According to r2SCAN, Ti₅Ta₂Mo₅ (C2/m, No. 12) has an abs. cross section per particle volume (small sphere in water, 400–700 nm) of 12 μm²/μm³ and an abs. cross section per particle volume (small sphere in water, 700–1350 nm) of 4.0 μm²/μm³. According to r2SCAN, MgNiPdZn (I-4m2, No. 119) has an abs. cross section per particle volume (small sphere in water, 400–700 nm) of 22 μm²/μm³ and an abs. cross section per particle volume (small sphere in water, 700–1350 nm) of 4.9 μm²/μm³.